Calculated properties

Task: estimate the OFR2 result for InGa2AlP4 in I-42m, No. 121.
Answer: unit cell volume 341.4 Å³, number of formula units Z 2 and volume per atom 21.34 Å³

Task: estimate the r2SCAN meta-GGA result for In2MoO6 in P42/mnm, No. 136.
Answer: unit cell volume 221.4 Å³, number of formula units Z 2 and volume per atom 12.30 Å³

Task: estimate the r2SCAN meta-GGA result for CaAu5 in F-43m, No. 216.
Answer: unit cell volume (Z = 4) 473.4 Å³

Task: estimate the MACE-MPA-0 (machine-learned potential) result for β-MoGe2 in I4/mmm.
Answer: unit cell volume (Z = 2) 94.24 Å³

Q: What does r²SCAN+rVV10 give for Co3MnSe4 in I4/mmm, No. 139?
A: The unit cell volume (Z = 2) is 282.7 Å³.

Task: estimate the DFT (PBEsol) result for CoNiPt2 in Pmm2, No. 25.
Answer: unit cell volume (12 atoms) 154.5 Å³

Q: What does PET-MAD-S 1.6 (machine-learned potential) give for HfZn2 in P6/mmm?
A: The unit cell volume is 49.01 Å³ and the number of formula units Z is 1.

Q: What does PET-MAD-S 1.6 (machine-learned potential) give for Ga2Al2N3As in Pm, No. 6?
A: The unit cell volume (8 atoms) is 105.4 Å³ and the volume per atom is 13.17 Å³.

Q: What does DFT (PBEsol) give for Ca2PdH4 in I4/mmm, No. 139?
A: The unit cell volume is 167.0 Å³ and the number of formula units Z is 2.

Q: What does r2SCAN meta-GGA give for Pd5Au2O8 in C222, No. 21?
A: The unit cell volume is 1192 Å³, the number of formula units Z is 6 and the volume per atom is 13.24 Å³.

Q: What does r2SCAN meta-GGA give for Ti2CuH2 in I4/mmm, No. 139?
A: The unit cell volume is 99.80 Å³ and the number of formula units Z is 2.

Task: estimate the HSE06 hybrid DFT result for ordered PbSe0.8Te0.2 in R-3m, No. 166.
Answer: unit cell volume (hexagonal axes) 910.7 Å³ and number of atoms in the cell 30